DFT results

| compound | space group | case | functional | remark | result |
|---|---|---|---|---|---|
| wurtzite CdTe | - | H_i defect | r2SCAN+rVV10 | - | interstitial hydrogen binding energy -1.95 eV; relaxation volume of one H interstitial 1.3 Å³; net cell magnetic moment change ΔM for one added H atom 1 μ_B |
| ScAg4 | I4/m | H_i defect | DFT (r2SCAN) | in a cell of 10 atoms | interstitial hydrogen binding energy -0.13 eV; relaxation volume of one H interstitial 2.7 Å³ |
| Yb6Nb13C18 | R-3 | H_i defect | DFT (r2SCAN) | - | interstitial hydrogen binding energy 0.45 eV; relaxation volume of one H interstitial -0.6 Å³; net cell magnetic moment change ΔM for one added H atom 0.00 μ_B |